Within HSE, Ni5V (space group P-62m) is found to have a formation energy of 0.0 eV per atom.

Within r²SCAN, Cu5MgSc6 (space group Cmmm) is found to have a reflectance (450 nm) of 37 %, a reflectance (550 nm) of 40 %, a reflectance (633 nm) of 47 % and a reflectance (650 nm) of 48 %.

an Ir/Cd2SeTe (001) stack was studied in r²SCAN, where its interface energy equals 1.42 J/m².

Within HSE06 + spin-orbit coupling, positive charge carriers (holes) in MgLa2O4 (space group Cmce) is found to have a highest power factor over relaxation time (300 K) of 21 ×10¹⁰ W/(m K² s), a highest power factor over relaxation time (600 K) of 39 ×10¹⁰ W/(m K² s) and a highest power factor over relaxation time (900 K) of 47 ×10¹⁰ W/(m K² s).